monoclinic Fe₄F₁₃ in C2, monoclinic
functional: r²SCAN+U
volume of the unit cell: 449.8 Å³
number of atoms in the cell: 34

tetragonal Zn₅CdO₆ in P4̄m2, tetragonal
functional: DFT (PBE)
volume of the unit cell (12 atoms): 157.0 Å³

Cu2ZnGeTe4 in I-4
functional: DFT (r2SCAN)
volume of the unit cell: 434.9 Å³
number of formula units Z: 2

monoclinic W₈VNb₂ in C2/m, monoclinic
functional: DFT (r2SCAN)
volume of the unit cell: 351.1 Å³
number of formula units Z: 2
volume per atom: 15.96 Å³

Li3In in Fm-3m
functional: DFT (PBE)
volume of the unit cell (Z = 4): 293.6 Å³

cubic RuMoWTa in F4̄3m, cubic
functional: MACE-MPA-0 (machine-learned potential)
volume of the unit cell (16 atoms): 254.2 Å³

KV2O4(IO3)3 in Ima2
functional: BLYP
volume of the unit cell: 1332 Å³
number of atoms in the cell: 76
volume per atom: 17.53 Å³

cubic NbHf₃CN₃ in Pm3̄m, cubic
functional: DFT (r2SCAN)
volume of the unit cell (8 atoms): 92.21 Å³

Sc3VRu4 in P4/mmm
functional: SOGGA
volume of the unit cell: 120.5 Å³
number of formula units Z: 1

tetragonal NdNaO₂ in I4₁/amd, tetragonal
functional: DFT (r2SCAN)
volume of the unit cell: 247.0 Å³
number of atoms in the cell: 16
volume per atom: 15.44 Å³

CoMoSi4 in Cmmm
functional: WC
volume of the unit cell: 154.0 Å³
number of atoms in the cell: 12
volume per atom: 12.83 Å³

orthorhombic Ag₂O (argentous oxide) in Pnma, orthorhombic
functional: DFT (r2SCAN)
volume of the unit cell (Z = 4): 172.9 Å³